Simulation summary

r²SCAN run on SrAl₂H₂ in P3̄m1, #164 finished: energy above hull = 29 meV/atom, cohesive energy = 3.10 eV/atom, states at Fermi level = 0.05 per eV per atom, unenhanced Sommerfeld coefficient = 0.55 mJ/(mol K²), density = 2.82 g/cm³